r2SCAN+rVV10 gives a self-localized electron in calcium actinium silver telluride CaAcAgTe3 in P21/m (remark: no self-trapped carrier was found) an energy gain upon self-trapping of 0.00 eV.

DFT-r2SCAN predicts that the sodium calcium zirconium nitride Na8Ca2Zr26N39 in P1 has a total magnetic moment per atom of 0.00 μB per atom.

r2SCAN+rVV10 predicts that the (11-1) surface of CuSn2As3 in Cc (ending in half a plane of CuSn over As and, on the other side, ending in half a plane of CuSn over 2 As) has a surface energy averaged over both terminations of 0.82 J m⁻² and a mean direction-averaged surface stress (tensile positive) of 1.8 N/m.

DFT (LDA) predicts that Mn6NiAs2 in P-62m (remark: doubtful) has a DOS near EF (about ±0.2 eV) of 1.071 states/eV per atom, a spin polarisation in the vicinity of the Fermi level of -20.44 % and a maximum local spin moment of 2.744 μB.